Calculated properties

We ran r2SCAN on BaAg2O4 in Fmmm and found that its volume of the conventional unit cell (28 atoms) is 483.6 Å³ and its volume per atom is 17.27 Å³.
We ran PBE on Sc3Ru2Si3 in Cmcm and found that its volume of the conventional unit cell (32 atoms) is 542.7 Å³.
When BaSr2In4O9 in R32 is calculated with r2SCAN, the volume of the unit cell (hexagonal axes, 48 atoms) is 716.4 Å³.
We ran r2SCAN on KTaSb2O6 in Pc and found that its cell volume V is 347.2 Å³ and its number of atoms in the cell is 20.
When Ta5W4C10 in P-1 is calculated with r2SCAN, the unit-cell volume is 213.4 Å³ and the number of formula units Z is 1.
We ran LDA on ordered Mg0.5Zn0.5O in Pm and found that its cell volume V (16 atoms) is 186.3 Å³.
When ordered Mo0.5W0.5Ru2Ni2 in Amm2 is calculated with r2SCAN, the conventional cell volume (20 atoms) is 255.7 Å³.
When NaBa4B3N6 in Im-3m is calculated with PBE, the cell volume (28 atoms) is 502.3 Å³ and the volume per atom is 17.94 Å³.
We ran LDA on GaB2Sb3 in P3m1 and found that its unit cell volume is 250.5 Å³ and its number of formula units Z is 2.
We ran r2SCAN on scheelite-type yttrium tantalate and found that its unit-cell volume is 296.2 Å³ and its number of formula units Z is 4.
When WMo2 in P-1 is calculated with PET-MAD-S 1.6 (machine-learned potential), the unit-cell volume (Z = 2) is 95.25 Å³.
When Hf2Cu2GaSiAs2 in P-4m2 is calculated with HISS, the conventional cell volume is 128.3 Å³ and the number of formula units Z is 1.